First-principles data

hybrid DFT (HSE06) predicts that EuMnOSe (space group Cmc2_1) has a calculated direct band gap of 1.86 eV.
hybrid DFT (HSE06) predicts that Ba3AsN (space group Pm-3m) has a calculated direct band gap of 0.64 eV, a calculated band-gap energy (incl. SOC) of 0.59 eV and a calculated direct band gap with SOC of 0.59 eV.
r²SCAN+U gives YFeTeO6 (space group P-31c) a calculated direct band gap of 2.85 eV and a calculated band-gap energy (incl. SOC) of 2.80 eV.
hybrid DFT (HSE06) predicts that Cs2BaPbSb2 (space group Pmc2_1) has a calculated direct band gap of 0.81 eV, a calculated band-gap energy (incl. SOC) of 0.40 eV and a calculated direct band gap with SOC of 0.58 eV.
DFT (r2SCAN) predicts that CdSnGeO5 (space group C2/c) has a calculated direct band gap of 2.38 eV and a calculated band-gap energy (incl. SOC) of 2.37 eV.
hybrid DFT (HSE06) predicts that LiBaPu2Br8 (space group P2/m) has a calculated direct band gap of 0.17 eV.
hybrid DFT (HSE06) predicts that Ag2GaAlSe4 (space group I-4) has a calculated direct band gap of 1.84 eV, a crystal density of 5.23 g/cm³ and an E_compound − E_competing phases of 1 meV atom⁻¹.
hybrid DFT (HSE06) gives Zr2ON2 (space group I4/mmm) a calculated direct band gap of 3.05 eV and a calculated band-gap energy (incl. SOC) of 2.69 eV.